Computed values

Crystal  Symmetry  Functional  Result
Ga₂MgN₄Sn  #38  r2SCAN  unit cell volume 202.8 Å³; number of atoms in the cell 16
C5H5NTe3  P-1  PET-OMat-S+D3(BJ) (machine-learned potential)  unit cell volume 386.0 Å³; number of formula units Z 2
S₃SmTm  #62  r2SCAN  unit cell volume 435.4 Å³; number of atoms in the cell 20
Sc2SiTe  R3m  MS0  unit cell volume (hexagonal axes) 282.9 Å³; number of atoms in the cell 12
δ-gallium selenide  -  LDA  unit cell volume (Z = 8) 380.0 Å³
CsI2Cl5  P-1  r2SCAN+rVV10  unit cell volume 527.4 Å³; number of formula units Z 2
Bi₃K₂O₁₈Os₃Sc₂Ti  #143  HSE06  unit cell volume 377.6 Å³; number of atoms in the cell 29
As₃C₃MoNb₅  #156  r2SCAN  unit cell volume (Z = 1) 169.8 Å³
Li2In3AlGe2Sb2  C2  r2SCAN  unit cell volume 509.6 Å³; number of atoms in the cell 20
As2S5  Fdd2  r2SCAN+rVV10  unit cell volume 1536 Å³; number of formula units Z 8
Ag₂AlInO₄  #164  r2SCAN  unit cell volume (8 atoms) 102.6 Å³
AtKO₃  #161  PBEsol  unit cell volume (hexagonal axes, 30 atoms) 484.1 Å³